Simulation summary

When LaYSc2Zn2In2 (P-4m2) is calculated with HISS (remark: doubtful: the cell and its end members may not have kept one structure), the formation energy referenced to the P42/mmc phases of YScZnIn and LaScZnIn is -5.060 meV per atom.